DFT results

1. Li14O14Pb3Rb2 in Immm: DD-r²SCANH with spin-orbit coupling theoretical electronic band gap 4.7 eV
2. AlRuTi in I4mm: MACE-MPA-0 (machine-learned potential) lowest q = 0 optical phonon frequency ν_opt (minus sign if imaginary) 157.4 cm⁻¹